Simulation summary

DFT (r2SCAN) run on PuScSe2 in R-3m finished: mean Bader charge (Sc) = 1.64 e, mean Bader charge (Pu) = 1.29 e, mean Bader charge (Se) = -1.47 e
DFT (r2SCAN) run on GaRuNbMg in F-43m finished: mean Bader charge (Mg) = 1.57 e, mean Bader charge (Nb) = 0.62 e, mean Bader charge (Ru) = -1.68 e, mean Bader charge (Ga) = -0.51 e
DFT (r2SCAN) run on Ru12Zr2P7 in P-6 finished: mean Bader charge (Zr) = 1.79 e, mean Bader charge (Ru) = -0.10 e, mean Bader charge (P) = -0.34 e
DFT (r2SCAN) run on AlAu2Sc in P63/mmc finished: mean Bader charge (Sc) = 1.69 e, mean Bader charge (Au) = -1.70 e, mean Bader charge (Al) = 1.70 e
DFT (r2SCAN) run on Rb3Zn2F9 in R-3c finished: mean Bader charge (Rb) = 0.92 e, mean Bader charge (Zn) = 1.67 e, mean Bader charge (F) = -0.68 e
DFT (r2SCAN) run on Ag4Au2In3 in P-1 finished: mean Bader charge (Ag) = -0.08 e, mean Bader charge (Au) = -0.61 e, mean Bader charge (In) = 0.51 e
DFT (r2SCAN) run on Cu2CaSi in Cmcm finished: mean Bader charge (Ca) = 1.38 e, mean Bader charge (Cu) = -0.49 e, mean Bader charge (Si) = -0.39 e
r2SCAN+rVV10 run on C18H16MnN5O4 in P-1 finished: mean Bader charge (Mn) = 1.81 e, mean Bader charge (C) = 0.28 e, mean Bader charge (O) = -1.16 e, mean Bader charge (N) = -0.67 e, mean Bader charge (H) = 0.07 e
DFT (r2SCAN) run on Cu3Ta14S24 in P1 finished: mean Bader charge (Cu) = 0.57 e, mean Bader charge (Ta) = 1.65 e, mean Bader charge (S) = -1.04 e
DFT (r2SCAN) run on SnAuY in P63mc finished: mean Bader charge (Y) = 1.71 e, mean Bader charge (Au) = -1.39 e, mean Bader charge (Sn) = -0.32 e
r2SCAN+rVV10 run on CHCuN7 in P212121 finished: mean Bader charge (Cu) = 1.13 e, mean Bader charge (C) = 1.09 e, mean Bader charge (N) = -0.34 e, mean Bader charge (H) = 0.14 e
DFT (r2SCAN) run on potassium plumbate (K2PbO3) in P63/mcm finished: mean Bader charge (K) = 0.82 e, mean Bader charge (Pb) = 1.99 e, mean Bader charge (O) = -1.21 e